{"compound": "SnFe3Te2", "space_group": "P63/mmc, No. 194", "method": "HSE06", "near-Fermi-level density of states (DOS, window half-width ≈ 0.4 eV) [states/eV per atom]": 0.246, "spin polarisation in the vicinity of the Fermi level [%]": -24.97, "largest on-site spin moment [μB]": 3.198}
{"compound": "PaAc3K3S8", "space_group": "R-3m, No. 166", "method": "r2SCAN+rVV10", "average electron effective mass [mₑ]": 1.80}